Calculated properties

TiNbO4 (space group I-4m2), +1% uniaxial strain along [001] by r2SCAN meta-GGA -> lowest zone-center optical phonon frequency (negative if imaginary) 82.70 1/cm
tetragonal LaPtSi (space group No. 109), -0.5% biaxial strain in the (001) plane by HSE06 hybrid DFT -> lowest zone-center optical phonon frequency (negative if imaginary) 66.84 1/cm
rhombohedral In4GaNSb4 (space group No. 160) by DFT (PBEsol) -> lowest zone-center optical phonon frequency (negative if imaginary) 23.68 1/cm
trigonal Mg2LaS3 (space group No. 164) by PET-OMat-S (machine-learned potential) -> lowest zone-center optical phonon frequency (negative if imaginary) 97.33 1/cm